Calculations on PbTi2SiO8 in P3m1 with PBEsol yield a volume of the unit cell (12 atoms) of 290.4 Å³.

Calculations on Y2AlCo3 in R-3m with MS2 yield a unit cell volume (hexagonal axes) of 280.1 Å³ and a number of formula units Z of 3.